DFT results

intermetallic Y2Rh2Zn (Immm, orthorhombic), (0 1 0) surface plane, 5.8 Å slab by HSE03 (remark: doubtful: it includes the strain energy of another functional's geometry) -> specific surface energy 1.41 J m-2
Ag2B2SeS3 (C2, monoclinic) by r²SCAN (remark: signs depend on the cell's orientation) -> electro-optic coefficient r41 -0.83 pm/V, electro-optic coefficient r22 -0.07 pm/V
CrPa(AsO4)2 (Cm) by r2SCAN+U -> shortest As–O distance 1.66 Å, shortest Cr–O distance 2.13 Å, shortest Pa–O distance 2.23 Å
intermetallic MnFe (P4/mmm, tetragonal) by r2SCAN+SOC -> spin-only magnetisation 1.15 T